Computed values

1. BaSr2In2O6 [I4mm]: r²SCAN (remark: has imaginary modes) wavenumber of the most imaginary phonon mode -95 cm-1, maximum phonon frequency 699 cm-1, frequency of the highest longitudinal optical (LO) mode at the Γ point 660 cm-1